DFT results

Calculations on Mg₄HgSeTe₄ (Imm2, no. 44) with optPBE-vdW yield a harmonic mean of the directional hole effective masses of 0.373 m0.
With DFT-PBEsol, we obtain for Ag2Al6AsP3Te4 (Fmm2) a harmonic mean of the directional hole effective masses of 0.610 m0 and a mixing energy relative to AgAl₃As₂Te₂ and AgAl₃P₂Te₂ in the P4̄m2 structure of 0.755 meV per atom.
Calculations on CBr₄ (I4̄2m, no. 121) with SCAN+rVV10 (remark: doubtful) yield a harmonic mean of the directional hole effective masses of 1.520 m0.
Calculations on GeSn₂S₆ (R3̄, no. 148) with DFT (LDA) (remark: doubtful) yield a harmonic mean of the directional hole effective masses of 1.483 m0.
With DFT-PBEsol, we obtain for Ba₂PbZr₃O₉ (C2, no. 5) (remark: doubtful) a harmonic mean of the directional hole effective masses of 1.425 m0.
With DFT-r2SCAN, we obtain for LiZnPO₄ (I4̄, no. 82) a harmonic mean of the directional hole effective masses of 2.764 m0.
Calculations on CH₂ClI (Pna2₁, no. 33) (biaxially strained by +0.5% in the (001) plane) with DFT (LDA) yield a harmonic mean of the directional hole effective masses of 2.958 m0.
With r²SCAN+D4, we obtain for C₃N₂H₄I (C2/m, no. 12) (remark: doubtful) a harmonic mean of the directional hole effective masses of 3.483 m0.